First-principles data

Lu2Mo3O12 in Pbcn, O vacancy, site 8d at 0.24 0.32 0.48 / DD-RSH-CAM / (2+/1+) level relative to the valence band maximum: 4.91 eV / (2+/1+) level's depth below the conduction band minimum: 3.02 eV / (1+/0) level relative to the valence band maximum: 5.41 eV / (1+/0) level's depth below the conduction band minimum: 2.52 eV / (0/1-) level relative to the valence band maximum: 7.86 eV / (0/1-) level's depth below the conduction band minimum: 0.07 eV
HP-Bi2O3 in P31c, no. 159 / DFT-r2SCAN / strongest IR peak position: 215 cm^-1 / integrated IR intensity (strongest peak): 1128 km/mol / total integrated IR intensity: 5478 km/mol / highest polar LO phonon frequency: 612 cm^-1
CsTlFe2Br8 in P-1 / r2SCAN+U+rVV10 / energy above the convex hull: 41 meV per atom / density: 4.09 g cm⁻³ / formation energy per atom including spin-orbit coupling: -0.927 eV atom⁻¹
Ca3Cd2O5 in C2/m, no. 12 / DFT-r2SCAN / energy above the convex hull: 0.0 meV per atom / E_coh per atom: 4.71 eV atom⁻¹ / density: 5.26 g cm⁻³
O7P4S in P-1, no. 2 / r2SCAN+rVV10 shifted to the HSE06 gap / static refractive index n(0): 1.77 / high-frequency dielectric constant ε_∞: 3.14 / index of refraction at 589 nm: 1.80 / optical anisotropy Δn in the long-wavelength limit: 0.184 / optical anisotropy Δn (589 nm): 0.205 / Abbe no.: 35
TaBrCl in P3m1 / DFT (LDA) (remark: doubtful: the cells may be in different spin or electronic states, so their differences needn't come from the stated change; without LO-TO splitting) / highest phonon wavenumber at q = 0 (without LO–TO splitting): 288 cm^-1
AlCr3Mg2S8 in R-3m, no. 166 / DFT-r2SCAN / magnesium electric field gradient (V_zz): 0.126 ×10²¹ V/m² / quadrupole asymmetry parameter for magnesium: 0.00 / Mg NQCC (absolute value): 0.604 MHz / highest Mg NQR frequency: 0.181 MHz / aluminum electric field gradient (V_zz): -0.31 ×10²¹ V/m² / quadrupole asymmetry parameter for aluminum: 0.00
GaHf6Zn in P4/mmm, no. 123 / DFT-r2SCAN / zinc electric field gradient (V_zz): 0.09 ×10²¹ V/m² / quadrupole asymmetry parameter for zinc: 0.00 / Zn NQCC (absolute value): 0.252 MHz / highest Zn NQR frequency: 0.075 MHz / gallium electric field gradient (V_zz): 0.06 ×10²¹ V/m² / quadrupole asymmetry parameter for gallium: 0.00
RbNaPaS3 in P21/m / r2SCAN+rVV10 / energy above the convex hull: 59 meV per atom / E_coh per atom: 4.70 eV atom⁻¹ / density: 4.50 g cm⁻³ / formation energy per atom including spin-orbit coupling: -1.683 eV atom⁻¹
In3Np2Te6Y in C2/m, no. 12 / r2SCAN+rVV10 / magnitude of the Np spin magnetic moment with spin-orbit coupling: 3.69 μB
P21/m ZrSe3(001)/R-3m CdCN2(11-20) / r2SCAN+rVV10 / work of separation (WoS): 0.332 J m-2 / minimum distance across the interface d_min: 3.20 Å / potential step due to the interface dipole: -0.255 eV
FGe24Si8Ti16 in P1, no. 1, spin polarisation off / DFT-r2SCAN / density: 6.05 g cm⁻³ / E_coh per atom: 4.62 eV atom⁻¹ / density of states at the Fermi level: 0.32 per eV per atom